{"compound": "monolayer α-In2Se3 (tetrahedral In down) on CoSi2(111)", "method": "r2SCAN+rVV10 with HSE06 band edges", "remark": "this method failed a lab check: a barrier's change between two contacts, against spectra", "electron barrier [eV]": 0.661, "hole barrier [eV]": 0.877}
{"compound": "Pm-3m Cu3Au(100) on P2/c GdTaO4(001)", "method": "r2SCAN+rVV10 with HSE06 band edges", "remark": "this method failed a lab check: a barrier's change between two metals on one substrate; 4f levels left out", "electron barrier [eV]": 1.08, "hole barrier [eV]": 4.52}
{"compound": "Sb substituting for Si at the TiC(111)/4H-SiC(000-1) interface", "system": "3.05 × 10¹⁴ atoms per square centimeter", "method": "DFT-HSE06", "remark": "a nearly equal site gives another shift; the Fermi level reaches a band edge; the cell has a built-in field; an idealized interface; the same calculation in r2SCAN failed its lab check on Si and Ge", "electron barrier [eV]": -0.29, "hole barrier [eV]": 3.43}
{"compound": "Cr3Si/Si(111) interface, with P segregation", "method": "r2SCAN with HSE06 band edges", "remark": "this method failed its lab check", "electron barrier [eV]": 0.63, "hole barrier [eV]": 0.49}
{"compound": "NbGe2(0001) contact on Ba3P2O8(0001)", "method": "r2SCAN+rVV10 with HSE06 band edges", "remark": "this method failed a lab check: a barrier's change between two metals on one substrate", "electron barrier [eV]": 2.94, "hole barrier [eV]": 4.12}
{"compound": "Lu/AlN(10-10) interface", "method": "r2SCAN with HSE06 band edges", "remark": "this method failed its lab check", "electron barrier [eV]": 2.58, "hole barrier [eV]": 3.03}
{"compound": "Ti2AlC(0001) contact on SrN2O6(111)", "method": "r2SCAN+rVV10 with HSE06 band edges", "remark": "this method failed a lab check: a barrier's change between two metals on one substrate", "electron barrier [eV]": 1.45, "hole barrier [eV]": 4.33}
{"compound": "Cr3Si/InGaP2(110) interface", "method": "r2SCAN with HSE06 band edges", "remark": "this method failed a lab check: a barrier's change between two contacts on one III–V crystal; this method failed a lab check: a barrier's change between two nitrides or other such compounds on Si or Ge", "electron barrier [eV]": 0.649, "hole barrier [eV]": 1.08}
{"compound": "Cr3Si/BP(110) interface", "method": "r2SCAN with HSE06 band edges", "remark": "this method failed a lab check: a barrier's change between two contacts on one III–V crystal; this method failed a lab check: a barrier's change between two nitrides or other such compounds on Si or Ge", "electron barrier [eV]": 1.30, "hole barrier [eV]": 0.65}
{"compound": "Ti2AlC(0001) contact on InF3(0001)", "method": "r2SCAN+rVV10 with HSE06 band edges", "remark": "this method failed a lab check: a barrier's change between two metals on one substrate", "electron barrier [eV]": 1.05, "hole barrier [eV]": 5.39}
{"compound": "1L-WS2 contacted by Pt(111)", "method": "r2SCAN+rVV10 with HSE06 band edges", "remark": "this method failed a lab check: a barrier's change between two contacts, against spectra", "electron barrier [eV]": 1.06, "hole barrier [eV]": 1.00}
{"compound": "TiN/c-BN(001) interface", "method": "r2SCAN with HSE06 band edges", "remark": "this method failed its lab check", "electron barrier [eV]": 2.37, "hole barrier [eV]": 3.42}
{"compound": "PtSi/CdSe(10-10) interface", "method": "r2SCAN with HSE06 band edges", "remark": "this method failed a lab check: a barrier's change between two contacts on one III–V crystal; this method failed a lab check: a barrier's change between two nitrides or other such compounds on Si or Ge", "electron barrier [eV]": 0.26, "hole barrier [eV]": 1.16}
{"compound": "WSi2/β-Ga2O3(100) interface", "method": "r2SCAN with HSE06 band edges", "remark": "this method failed its lab check", "electron barrier [eV]": 0.49, "hole barrier [eV]": 3.70}
{"compound": "RuB2(110) contact on Ba2SnO4(001)", "method": "r2SCAN+rVV10 with HSE06 band edges", "remark": "this method failed a lab check: a barrier's change between two metals on one substrate", "electron barrier [eV]": 1.47, "hole barrier [eV]": 2.95}
{"compound": "Ta/In2AsP(110) interface", "method": "r2SCAN with HSE06 band edges", "remark": "this method failed a lab check: a barrier's change between two contacts on one III–V crystal; this method failed a lab check: a barrier's change between two nitrides or other such compounds on Si or Ge", "electron barrier [eV]": 0.128, "hole barrier [eV]": 0.622}
{"compound": "Au(100) contact on NdS2(100)", "method": "r2SCAN+rVV10 with HSE06 band edges", "remark": "this method failed a lab check: a barrier's change between two metals on one substrate; 4f levels left out", "electron barrier [eV]": -0.125, "hole barrier [eV]": 1.14}
{"compound": "WP2(111) contact on TiS2(0001)", "method": "r2SCAN+rVV10 with HSE06 band edges", "remark": "this method failed a lab check: a barrier's change between two metals on one substrate", "electron barrier [eV]": 0.24, "hole barrier [eV]": 0.37}
{"compound": "ZrNi3 on 6H-SiC(000-1)", "method": "r2SCAN with HSE06 band edges", "remark": "this method failed its lab check", "electron barrier [eV]": 1.63, "hole barrier [eV]": 1.28}
{"compound": "RuAl(110) contact on YCrO3(100)", "method": "r2SCAN+rVV10 with HSE06 band edges", "remark": "this method failed a lab check: a barrier's change between two metals on one substrate", "electron barrier [eV]": 1.41, "hole barrier [eV]": 3.02}
{"compound": "RuAl(110) on CaO(001) (rock salt structure)", "method": "r2SCAN+rVV10 with HSE06 band edges", "electron barrier [eV]": 2.26}
{"compound": "Si0.8In0.2O1.9 deposited on In2AsP", "method": "r2SCAN with hybrid band edges", "remark": "a learned potential made the glass; this method failed its lab check", "electron barrier [eV]": 2.47, "hole barrier [eV]": 3.878}
{"compound": "ScSi(001) contact on Ta3N5(001)", "method": "r2SCAN+rVV10 with HSE06 band edges", "remark": "this method failed a lab check: a barrier's change between two metals on one substrate", "electron barrier [eV]": 0.552, "hole barrier [eV]": 1.68}
{"compound": "Cu3Al(001) contact on ZnSiAs2(110)", "method": "r2SCAN+rVV10 with HSE06 band edges", "remark": "this method failed a lab check: a barrier's change between two metals on one substrate", "electron barrier [eV]": 0.967, "hole barrier [eV]": 0.727}